- Ag2SnTeS2 (Imm2), neutral Sn vacancy, Sn-rich: r²SCAN+rVV10 change in net magnetisation 0.0 μB
- MgSeO3 (Pnma), neutral Se vacancy, Se-rich: r²SCAN change in net magnetisation 0.0 μB
- langasite Ba₃Fe₃NbO₁₄Si₂, neutral O vacancy, at (0.1, 0.22, 0.22), Wyckoff 6g, in the O-rich regime: r²SCAN+U change in net magnetisation 0.0 μB
- ZrSe3 (P21/m), neutral Zr vacancy, Zr-rich: r²SCAN+rVV10 change in net magnetisation 0.0 μB
- CaV2O6 (C2/m), neutral Ca vacancy, Ca-rich: r²SCAN change in net magnetisation 0.0 μB